crystal & space group & functional & result \\
\hline
tetragonal Rh₂AsO₆ & P4₂/mnm & r²SCAN & energy above hull 0.0 meV/atom; cohesive energy 4.48 eV/atom; states at Fermi level 0.21 per eV per atom; unenhanced Sommerfeld coefficient 4.41 mJ/(mol K²); density 6.94 g/cm³ \\
orthorhombic RuNb₃B₇ & Cmcm & r²SCAN & energy above hull 69 meV/atom; cohesive energy 6.88 eV/atom; states at Fermi level 0.24 per eV per atom; unenhanced Sommerfeld coefficient 6.4 mJ/(mol K²); density 7.25 g/cm³ \\
hexagonal Sc₂O₂Te & P6₃/mmc & r²SCAN & energy above hull 102 meV/atom; cohesive energy 6.15 eV/atom; states at Fermi level 0.017 per eV per atom; unenhanced Sommerfeld coefficient 0.20 mJ/(mol K²); density 5.22 g/cm³; formation energy with spin-orbit coupling -2.947 eV/atom \\
tetragonal Ir₆CrMo & P4/mmm & r²SCAN & energy above hull 9 meV/atom; cohesive energy 6.78 eV/atom; states at Fermi level 0.59 per eV per atom; unenhanced Sommerfeld coefficient 11.04 mJ/(mol K²); density 19.09 g/cm³; formation energy with spin-orbit coupling -0.294 eV/atom \\
orthorhombic IrCaO₃ & Cmcm & r²SCAN & energy above hull 0.0 meV/atom; cohesive energy 5.45 eV/atom; states at Fermi level 0.24 per eV per atom; unenhanced Sommerfeld coefficient 2.80 mJ/(mol K²); density 8.24 g/cm³; formation energy with spin-orbit coupling -1.920 eV/atom \\
ScPt2In7 & I4/mmm & r²SCAN & energy above hull 0.0 meV/atom; cohesive energy 3.75 eV/atom; states at Fermi level 0.29 per eV per atom; unenhanced Sommerfeld coefficient 6.9 mJ/(mol K²); density 9.29 g/cm³; formation energy with spin-orbit coupling -0.520 eV/atom \\
tetragonal PtPd₂Mg₂Sc₅ & P4/mbm & r²SCAN & energy above hull 41 meV/atom; cohesive energy 4.41 eV/atom; states at Fermi level 0.68 per eV per atom; unenhanced Sommerfeld coefficient 16.0 mJ/(mol K²); density 5.40 g/cm³; formation energy with spin-orbit coupling -0.658 eV/atom \\
orthorhombic Ga₃Rh₂Y & Cmcm & r²SCAN & energy above hull 46 meV/atom; cohesive energy 4.73 eV/atom; states at Fermi level 0.36 per eV per atom; unenhanced Sommerfeld coefficient 5.10 mJ/(mol K²); density 8.13 g/cm³ \\
tetragonal GaRu₅V₂B₂ & P4/mbm & r²SCAN & energy above hull 65 meV/atom; cohesive energy 6.02 eV/atom; states at Fermi level 0.46 per eV per atom; unenhanced Sommerfeld coefficient 10.8 mJ/(mol K²); density 9.59 g/cm³ \\
AgSn3Te4 & I4/mmm & r2SCAN+rVV10 & energy above hull 27 meV/atom; cohesive energy 3.17 eV/atom; states at Fermi level 0.40 per eV per atom; unenhanced Sommerfeld coefficient 7.52 mJ/(mol K²); density 6.87 g/cm³; formation energy with spin-orbit coupling -0.209 eV/atom \\
monoclinic Cu₃SrSi₂ & C2/m & r²SCAN & energy above hull 54 meV/atom; cohesive energy 4.08 eV/atom; states at Fermi level 0.40 per eV per atom; unenhanced Sommerfeld coefficient 5.70 mJ/(mol K²); density 5.55 g/cm³ \\
InZr4Se8 & R-3m & r2SCAN+rVV10 & energy above hull 21 meV/atom; cohesive energy 5.13 eV/atom; states at Fermi level 0.32 per eV per atom; unenhanced Sommerfeld coefficient 9.9 mJ/(mol K²); density 5.15 g/cm³ \\
cubic PtRhLiSi & F-43m & r²SCAN & energy above hull 0.0 meV/atom; cohesive energy 5.20 eV/atom; states at Fermi level 0.34 per eV per atom; unenhanced Sommerfeld coefficient 3.20 mJ/(mol K²); density 11.27 g/cm³; formation energy with spin-orbit coupling -0.844 eV/atom \\
tetragonal ordered Ta₂.₅Nb₀.₅Sb & P-4m2 & r²SCAN & energy above hull 1 meV/atom; cohesive energy 6.61 eV/atom; states at Fermi level 0.30 per eV per atom; unenhanced Sommerfeld coefficient 2.84 mJ/(mol K²); density 14.07 g/cm³; formation energy with spin-orbit coupling -0.202 eV/atom \\
orthorhombic Cu₅Pt₆Ti & Cmmm & r²SCAN & energy above hull 0.0 meV/atom; cohesive energy 5.28 eV/atom; states at Fermi level 0.38 per eV per atom; unenhanced Sommerfeld coefficient 10.7 mJ/(mol K²); density 15.49 g/cm³; formation energy with spin-orbit coupling -0.408 eV/atom \\
monoclinic NbCrS₄ & P2/m & r2SCAN+rVV10 & energy above hull 53 meV/atom; cohesive energy 4.83 eV/atom; states at Fermi level 0.12 per eV per atom; unenhanced Sommerfeld coefficient 1.68 mJ/(mol K²); density 3.85 g/cm³ \\
tetragonal SnPd₄Mg₅ & P4/mmm & r²SCAN & energy above hull 23 meV/atom; cohesive energy 3.42 eV/atom; states at Fermi level 0.33 per eV per atom; unenhanced Sommerfeld coefficient 7.9 mJ/(mol K²); density 6.42 g/cm³; formation energy with spin-orbit coupling -0.598 eV/atom \\
La3Pd2Ag4 & C2/m & r²SCAN & energy above hull 39 meV/atom; cohesive energy 3.98 eV/atom; states at Fermi level 0.63 per eV per atom; unenhanced Sommerfeld coefficient 13.32 mJ/(mol K²); density 8.20 g/cm³ \\
tetragonal In₂AuNb & P4/mmm & r²SCAN & energy above hull 108 meV/atom; cohesive energy 3.80 eV/atom; states at Fermi level 0.25 per eV per atom; unenhanced Sommerfeld coefficient 2.40 mJ/(mol K²); density 11.18 g/cm³; formation energy with spin-orbit coupling -0.147 eV/atom \\
orthorhombic AgPd₃Ba₄ & Pmm2 & r²SCAN & energy above hull 5 meV/atom; cohesive energy 3.42 eV/atom; states at Fermi level 0.42 per eV per atom; unenhanced Sommerfeld coefficient 8.00 mJ/(mol K²); density 6.34 g/cm³ \\
LaCr2Si2C & P4/mmm & r²SCAN & energy above hull 26 meV/atom; cohesive energy 5.06 eV/atom; states at Fermi level 0.45 per eV per atom; unenhanced Sommerfeld coefficient 6.36 mJ/(mol K²); density 5.74 g/cm³ \\
Y4Ga2Si5 & P2/m & r²SCAN & energy above hull 39 meV/atom; cohesive energy 4.84 eV/atom; states at Fermi level 0.25 per eV per atom; unenhanced Sommerfeld coefficient 6.5 mJ/(mol K²); density 4.76 g/cm³ \\
Ra5SiI5 & C2/m & r2SCAN+rVV10 & energy above hull 47 meV/atom; cohesive energy 3.32 eV/atom; states at Fermi level 0.38 per eV per atom; unenhanced Sommerfeld coefficient 9.8 mJ/(mol K²); density 5.43 g/cm³; formation energy with spin-orbit coupling -1.453 eV/atom \\
YbCd2Sb2 & P-3m1 & r2SCAN+rVV10 & energy above hull 0.0 meV/atom; cohesive energy 2.65 eV/atom; states at Fermi level 0.17 per eV per atom; unenhanced Sommerfeld coefficient 2.00 mJ/(mol K²); density 7.65 g/cm³; formation energy with spin-orbit coupling -0.536 eV/atom \\